GAM run on tetragonal vanadium monophosphide (space group I4_1md, tetragonal) finished: shear modulus (Hill average) = 137.7 GPa, Young's modulus (Hill average) = 337.0 GPa, elastic constant C11 = 351.8 GPa, elastic constant C12 = 218.3 GPa, elastic constant C13 = 115.3 GPa, elastic constant C33 = 277.8 GPa
PET-OMAD-S (machine-learned potential) run on tetragonal SnScLa2N (space group P4/mmm, tetragonal) finished: shear modulus (Hill average) = 32.62 GPa, Young's modulus (Hill average) = 85.61 GPa, elastic constant C11 = 143.8 GPa, elastic constant C12 = 30.07 GPa, elastic constant C13 = 43.38 GPa, elastic constant C33 = 166.4 GPa
DFT (PBEsol) run on tetragonal SnPb4SSe4 (space group I4/m, tetragonal) finished: shear modulus (Hill average) = 31.01 GPa, Young's modulus (Hill average) = 78.42 GPa, elastic constant C11 = 125.0 GPa, elastic constant C12 = 29.08 GPa, elastic constant C13 = 12.04 GPa, elastic constant C33 = 142.7 GPa
PET-OMat-S (machine-learned potential) run on monoclinic WTaTi2C4 (space group P2/m, monoclinic) finished: shear modulus (Hill average) = 181.9 GPa, Young's modulus (Hill average) = 450.1 GPa, Poisson's ratio (Hill average) = 0.237, longitudinal speed of sound in a polycrystal = 7.253 km/s, transverse speed of sound in a polycrystal = 4.258 km/s, elastic Debye temperature = 641.4 K
MACE-MPA-0 (machine-learned potential) run on CuHg2GaSe3S (space group Cc) finished: shear modulus (Hill average) = 17.63 GPa, Young's modulus (Hill average) = 47.11 GPa, highest zone-centre vibration of the computed cell = 275.3 cm⁻¹, energy relative to the Cm order with 67% unlike pairs = 1.541 meV/atom, Poisson's ratio (Hill average) = 0.336, longitudinal speed of sound in a polycrystal = 3.310 km/s
PET-OMat-S (machine-learned potential) run on tetragonal Pd3Fe2Mn (space group P4/mmm, tetragonal) (remark: not the ground state) finished: shear modulus (Hill average) = 62.81 GPa, Young's modulus (Hill average) = 160.9 GPa, elastic constant C11 = 221.7 GPa, elastic constant C12 = 39.19 GPa, elastic constant C13 = 100.9 GPa, elastic constant C33 = 179.0 GPa
GFN1-xTB (tight binding) run on trigonal Ga6As5Sb (space group P3m1, trigonal) finished: shear modulus (Hill average) = 24.92 GPa, Young's modulus (Hill average) = 65.16 GPa, elastic constant C11 = 91.53 GPa, elastic constant C12 = 43.48 GPa, elastic constant C13 = 32.40 GPa, elastic constant C33 = 107.2 GPa
PET-OMAD-S (machine-learned potential) run on cubic diplatinum silicide (space group Fm-3m, cubic) finished: shear modulus (Hill average) = 40.86 GPa, Young's modulus (Hill average) = 115.5 GPa, elastic constant C11 = 257.0 GPa, elastic constant C12 = 204.3 GPa, elastic constant C44 = 54.84 GPa, Poisson's ratio (Hill average) = 0.413
EAM (force field) run on orthorhombic AgPt5Pd3 (space group Imm2, orthorhombic) finished: shear modulus (Hill average) = 63.15 GPa, Young's modulus (Hill average) = 175.0 GPa, highest zone-centre vibration of the computed cell = 193.0 cm⁻¹, energy of mixing from Pt8Ag and Pd8Ag in the I4/mmm structure = 8.883 meV/atom, Poisson's ratio (Hill average) = 0.386, longitudinal speed of sound in a polycrystal = 4.420 km/s
SevenNet-0 (machine-learned potential) run on orthorhombic TiHf2Si6 (space group C222, orthorhombic) finished: shear modulus (Hill average) = 56.19 GPa, Young's modulus (Hill average) = 148.9 GPa, Poisson's ratio (Hill average) = 0.325, longitudinal speed of sound in a polycrystal = 5.612 km/s, transverse speed of sound in a polycrystal = 2.856 km/s, elastic Debye temperature = 383.3 K
PET-OMat-S (machine-learned potential) run on trigonal Zn2Ni2NbTi (space group P-3m1, trigonal) finished: shear modulus (Hill average) = 60.62 GPa, Young's modulus (Hill average) = 160.1 GPa, elastic constant C11 = 254.8 GPa, elastic constant C12 = 106.7 GPa, elastic constant C13 = 90.64 GPa, elastic constant C33 = 254.2 GPa
SevenNet-0 (machine-learned potential) run on Mn3Ga (space group Pm-3m) (remark: doubtful: the cell is unstable against strain in DFT) finished: shear modulus (Hill average) = 27.13 GPa, Young's modulus (Hill average) = 74.63 GPa, elastic constant C11 = 115.2 GPa, elastic constant C12 = 92.17 GPa, elastic constant C44 = 47.56 GPa, Poisson's ratio (Hill average) = 0.375